[r2SCAN+rVV10] Ta₈W(310) slab in I4/mmm: E_surf = 3.15 J m-2
[DFT (PBEsol)] LuAuAl2 in P4/mmm, (100) surface (remark: perhaps lowered by a distortion): E_surf = 1.32 J m-2
[DFT (PBEsol)] TcZn₈Si₇Sb₁₆(001) slab in I4̄: E_surf = 0.70 J m-2
[r2SCAN meta-GGA] La₂NiP₂(101̄4) slab in P6₃/mmc, spin-restricted: E_surf = 1.04 J m-2
[vdW-DF2] AuSbTe(110) slab in C2/c, film thickness 12.6 Å (remark: doubtful: it includes the strain energy of another functional's geometry): E_surf = 0.20 J m-2
[r2SCAN meta-GGA] X2-Lu2SiO5 in C2/c, (001) surface, ending in Lu over O: E_surf = 1.62 J m-2
[DFT (PBEsol)] TaNb₂Ge₂(100) slab in P4/mbm, film thickness 3.4 Å: E_surf = 2.51 J m-2
[r2SCAN+U] manganese(II) sulfide (MnS) in P6₃/mmc, (101̄0) surface plane: E_surf = 0.73 J m-2
[MACE-MPA-0+D3(BJ) (machine-learned potential)] RuAl₂(101) slab in I4/mmm, film thickness 14.6 Å: E_surf = 2.52 J m-2
[r2SCAN+U] Mg3MnO4 in I4/mmm, (100) surface: E_surf = 0.97 J m-2
[r2SCAN meta-GGA] Ti₃Mo₁₃(211) slab in Amm2: E_surf = 3.14 J m-2
[r2SCAN meta-GGA] CdGa₂SiN₄(101̄1) slab in R3̄: E_surf = 1.08 J m-2